First-principles data

Crystal, Space group, Method, Remark, Debye temperature [K], observed
Ba4Ag3Ge20, No. 223, HSE06+D3, perhaps far from converged in the k-mesh, 247, "Debye temperature = 231 K (type-I clathrate, diffraction, powder XRD ADPs)"
fluorite-type cobalt disilicide, No. 225, r²SCAN0, -, 559, "Debye temperature = 520 K (calorimetric, low-temperature specific heat)"